DFT results

compound & space group & theory & result \\
\hline
TiGeSi$_4$N$_8$ & No. 216 & GGA-PBE & volume of the conventional unit cell 517.5 Å³; number of atoms in the cell 56 \\
C12H4Br4Se2S4 & P-1 & rVV10 & volume of the unit cell (Z = 1) 425.8 Å³; volume per atom 16.38 Å³ \\
B2 KCl & No. 221 & PET-OMAD-S (machine-learned potential) & unit cell volume (2 atoms) 52.20 Å³ \\
Sn$_3$C$_2$Ge & No. 156 & DFT-LDA & unit cell volume (6 atoms) 111.9 Å³; volume per atom 18.65 Å³ \\
InAl$_2$As$_2$P & No. 156 & GFN1-xTB (tight binding) & unit cell volume 276.2 Å³; number of formula units Z 2; volume per atom 23.02 Å³ \\
Cr$_3$Fe$_3$Ni$_2$C$_2$ & No. 115 & PET-OMat-S (machine-learned potential) & unit cell volume (Z = 1) 106.0 Å³ \\
Sr$_2$ZrRuO$_6$ & No. 87 & vdW-DF & cell volume V (20 atoms) 274.8 Å³ \\
Sc$_2$CrRh$_9$ & No. 123 & r2SCAN meta-GGA & unit-cell volume 172.6 Å³; number of formula units Z 1 \\